Fe2Ni9Pb (P4/mmm) was studied in rVV10 (remark: doubtful: the result may have an error that comes from the set-up or the analysis), where its magnetocrystalline anisotropy energy (positive for an easy axis) equals -0.007 meV atom⁻¹ and its magnetocrystalline anisotropy energy density (positive for an easy axis) equals -0.090 MJ/m³.